Calculated properties

According to r2SCAN, A15 Nb3Ge has a minimum Nb–Nb interatomic distance of 2.57 Å and a dNN(Nb–Ge) of 2.88 Å.
At the r2SCAN level, rhombohedral Li4Tb3TmSe8 in R-3m, rhombohedral shows a dNN(Li–Se) of 2.83 Å, a dNN(Tm–Se) of 2.83 Å and a dNN(Tb–Se) of 2.86 Å.
At the r2SCAN level, AuNbSe2 in P63/mmc shows a dNN(Au–Se) of 2.44 Å and a dNN(Nb–Se) of 2.59 Å.
At the r2SCAN+rVV10 level, monoclinic KTlHg2Cl6 in C2/c, monoclinic shows a dNN(Hg–Cl) of 2.38 Å, a dNN(K–Cl) of 3.10 Å and a dNN(Tl–Cl) of 3.10 Å.
At the r2SCAN level, orthorhombic Pd14CuGe in Amm2, orthorhombic shows a dNN(Pd–Ge) of 2.59 Å, a dNN(Pd–Cu) of 2.60 Å and a minimum Pd–Pd interatomic distance of 2.70 Å.
At the r2SCAN level, rhombohedral Y2Ni2Ir5 in R-3m, rhombohedral shows a dNN(Ni–Ir) of 2.50 Å, a minimum Ir–Ir interatomic distance of 2.60 Å, a dNN(Y–Ir) of 3.01 Å and a dNN(Y–Ni) of 3.03 Å.
According to r2SCAN, monoclinic La2Ni in C2/m, monoclinic has a minimum Ni–Ni interatomic distance of 2.85 Å and a dNN(La–Ni) of 2.88 Å.
According to r2SCAN+rVV10, La4AuAsSe2 in P2/m has a dNN(La–As) of 3.04 Å, a dNN(La–Se) of 3.06 Å and a dNN(La–Au) of 3.07 Å.
According to r2SCAN, orthorhombic Mg14NiZn in Amm2, orthorhombic has a dNN(Mg–Ni) of 2.77 Å, a dNN(Mg–Zn) of 2.81 Å and a minimum Mg–Mg interatomic distance of 2.95 Å.
At the r2SCAN+rVV10 level, Al2SbTe4 in P4/nnc shows a dNN(Al–Te) of 2.63 Å and a minimum Sb–Sb interatomic distance of 3.05 Å.
According to r2SCAN+rVV10, C12H20Cl2CuN4O12 in P-1 has a dNN(H–C) of 1.09 Å, a dNN(N–C) of 1.28 Å, a dNN(N–O) of 1.40 Å, a dNN(O–Cl) of 1.44 Å and a dNN(N–Cu) of 1.95 Å.
At the r2SCAN level, monoclinic Au8ZnGe2 in C2/m, monoclinic shows a dNN(Au–Ge) of 2.60 Å and a dNN(Au–Zn) of 2.63 Å.